crystal, space group, case, experimental value, functional, remark, result
InZr₃, #194, -, -, r²SCAN, -, density of electronic states g(E) within roughly 0.2 eV on either side of the Fermi level 0.875 states/eV per atom
β-gallium(III) oxide, -, Mg interstitial defect, -, DD-RSH-CAM, further charges may be stable, transition level ε(2+/+) measured from the VBM 5.61 eV; transition level ε(2+/+) measured down from the CBM 0.12 eV; transition level ε(+/0) measured from the VBM 5.70 eV; transition level ε(+/0) measured down from the CBM 0.03 eV
CeMgO₈Pa₂, #119, -, -, r²SCAN, -, modulus of elasticity in shear 64.0 GPa; Young's modulus (Y) 173 GPa; Poisson's ratio 0.35; density 8.30 g cm⁻³; bulk modulus 196 GPa; A^U 2.9
Cl₅K₂OTc, #62, -, -, r²SCAN+rVV10, -, energy above the convex hull 50 meV/atom; cohesive energy (E_coh) 3.67 eV/atom; density 2.88 g cm⁻³
CdSiAsP, Cc, As on Si's site, -, r²SCAN with HSE06 band edges, -, "PL FWHM (300 K, hole capture, initial charge 0) 0.23 eV"
La2IrGe3, Fmmm, -, -, r²SCAN, -, imaginary dielectric function ε_2 (interband only) at 0.5 eV 42; imaginary dielectric function ε_2 (interband only) at 0.75 eV 30; imaginary dielectric function ε_2 (interband only) at 1 eV 23; imaginary dielectric function ε_2 (interband only) at 1.25 eV 18; imaginary dielectric function ε_2 (interband only) at 1.5 eV 22; imaginary dielectric function ε_2 (interband only) at 2 eV 17
NbS (niobium monosulfide), #187, ε_biax = -2% in the (101̄0) plane, -, PBEsol, -, lowest ω_opt(Γ) (< 0 if imaginary) 386.9 cm-1
TlSnBr3, R3c, -, -, r²SCAN+rVV10, -, shortest Sn–Br bond length 2.76 Å; shortest Tl–Br bond length 3.33 Å
YPd2Cu3, P6/mmm, -, -, r²SCAN, -, imaginary dielectric function ε_2 (interband only) at 3 eV 11; imaginary dielectric function ε_2 (interband only) at 5 eV 5.5
non-crystalline InGaZnO₄, -, "Sn on the In site, site-to-site average", -, HSE06, this method failed its lab check; a learned potential made the glass; only 3 of 6 sites gave a value, transition level ε(0/-) measured from the VBM 2.49 eV; transition level ε(0/-) measured down from the CBM 0.26 eV
alpha-lithium boron nitride, -, at p = 15 GPa, -, PBEsol, -, lowest ω_opt(Γ) (< 0 if imaginary) 101.1 cm-1
PbSiO₃ (lead metasilicate), #13, -, formation enthalpy -273.83 kcal/mol (alamosite), HSE06+D3, -, ΔE_f -2.26 eV/atom